Computed values

Calculations on intermetallic Au4Cu3 [Immm] with HSE06 yield a unit cell volume of 213.4 Å³ and a number of atoms in the cell of 14.
Calculations on indium bismuth selenide (InBiSe2) [R3m] with PET-OMat-S (machine-learned potential) yield a unit cell volume (hexagonal axes, 12 atoms) of 363.8 Å³ and a volume per atom of 30.32 Å³.
Calculations on BiZrGe2O8 [I-4m2] with r2SCAN yield a unit cell volume of 299.5 Å³ and a number of formula units Z of 2.
With HSE06, we obtain for La2Co2Pb3GeSi2 [C2] a unit cell volume (Z = 2) of 427.6 Å³.
With OFR2, we obtain for ε-HfH2 a unit cell volume (Z = 2) of 50.69 Å³ and a volume per atom of 8.448 Å³.
With HSEsol, we obtain for K2MgSiSe4 [C2] a unit cell volume (Z = 2) of 477.1 Å³.
Calculations on C11H14N2O2 [C2/c] with r2SCAN+rVV10 yield a unit cell volume (Z = 4) of 988.3 Å³ and a volume per atom of 8.520 Å³.
With HSE06, we obtain for lanthanum copper cobalt germanide (La2CuCoGe4) [Pm] a unit cell volume (Z = 1) of 156.1 Å³.
With r2SCAN, we obtain for intermetallic Ti8FeCo3In4 [P1] a unit cell volume of 266.6 Å³ and a number of atoms in the cell of 16.
With r2SCAN, we obtain for intermetallic Hf3Au4Sn4 [I-42m] a unit cell volume of 527.6 Å³ and a number of atoms in the cell of 22.
With SevenNet-0 (machine-learned potential), we obtain for intermetallic TiCo4Ga [F-43m] a unit cell volume of 294.8 Å³, a number of formula units Z of 4 and a volume per atom of 12.28 Å³.
Calculations on Ti2CN [Cmc21] with PET-OMAD-S (machine-learned potential) yield a unit cell volume of 158.9 Å³ and a number of formula units Z of 4.
Calculations on Na3Ga(HPO4)(PO4)(OH) [C2/m] with r2SCAN yield a unit cell volume of 768.4 Å³ and a number of formula units Z of 4.
Calculations on calcium copper arsenide (CaCuAs) [P-6m2] with PET-OMAD-S (machine-learned potential) yield a unit cell volume (Z = 1) of 59.10 Å³ and a volume per atom of 19.70 Å³.
With PET-OMat-S (machine-learned potential), we obtain for niobium oxide (Nb2O5) [Pmmn] a unit cell volume (Z = 2) of 205.8 Å³ and a volume per atom of 14.70 Å³.
With r2SCAN, we obtain for barium zinc oxide (BaZn2O3) [Immm] a unit cell volume of 159.4 Å³, a number of formula units Z of 2 and a volume per atom of 13.28 Å³.
With r2SCAN, we obtain for intermetallic BaSr11 [P4/mmm] a unit cell volume of 698.8 Å³, a number of formula units Z of 1 and a volume per atom of 58.23 Å³.
Calculations on Mg2Te3O8 [C2/c] with r2SCAN yield a unit cell volume (52 atoms) of 759.7 Å³.
With r2SCAN+rVV10, we obtain for YBiAl2Se6 [Pm] a unit cell volume (10 atoms) of 282.1 Å³.
With r2SCAN, we obtain for MgGa2SnN4 [Pmn21] a unit cell volume of 201.1 Å³, a number of atoms in the cell of 16 and a volume per atom of 12.57 Å³.
Calculations on In2AsSb [P3m1] with RPBE+D3 yield a unit cell volume of 130.6 Å³ and a number of formula units Z of 1.
Calculations on indium telluride (In3Te2) [R-3m] with r2SCAN yield a unit cell volume (hexagonal axes, 15 atoms) of 464.2 Å³ and a volume per atom of 30.95 Å³.
With r2SCAN+rVV10, we obtain for LaReO4(CO3) [P21/c] a unit cell volume of 620.4 Å³ and a number of atoms in the cell of 40.
With r2SCAN, we obtain for intermetallic Ba3Au2Sn2 [C2/m] a unit cell volume of 489.2 Å³ and a number of atoms in the cell of 14.
Calculations on Li2YSbTeSe3 [Pm] with PBEsol yield a unit cell volume of 189.5 Å³ and a number of atoms in the cell of 8.
Calculations on TiW18O38 [C2] with r2SCAN+U yield a unit cell volume of 1322 Å³ and a number of formula units Z of 2.
Calculations on intermetallic Fe2Ni [C2/m] with r2SCAN yield a unit cell volume of 137.9 Å³ and a number of formula units Z of 4.
With r2SCAN, we obtain for ordered Sn0.375Ge0.625 [P3m1] a unit cell volume (8 atoms) of 219.3 Å³.
With r2SCAN, we obtain for CuGa3Sb2Te2 [P-4m2] a unit cell volume (Z = 1) of 224.9 Å³.
With LDA, we obtain for ordered SnS0.6Se1.4 [P3m1] a unit cell volume (15 atoms) of 355.1 Å³ and a volume per atom of 23.67 Å³.
With r2SCAN+rVV10, we obtain for sodium titanium bromide (NaTiBr4) [P21/c] a unit cell volume (Z = 2) of 329.5 Å³.
Calculations on intermetallic Pd2CuZn [P-1] with PET-MAD-S 1.6 (machine-learned potential) yield a unit cell volume (4 atoms) of 54.90 Å³ and a volume per atom of 13.73 Å³.